## NaCuCrCl6 (space group C2)
r2SCAN+U results
computed minimum direct band gap: 0.75 eV

## SrCu5In2 (space group Immm)
r2SCAN meta-GGA results
size of the In NMR quadrupolar coupling CQ: 257 MHz
maximum indium nuclear quadrupole resonance (NQR) frequency: 42.8 MHz

## amorphous Si41Al30La29 oxynitride with 32% N
r2SCAN+rVV10 results
remark: a learned potential made the glass
harmonic cV at 500 K: 0.621 J/g·K
harmonic cV at 600 K: 0.653 J/g·K

## Tl8Ge5O14 (space group R-3c)
r2SCAN meta-GGA results
rigidity modulus: 11 GPa
E-modulus: 29 GPa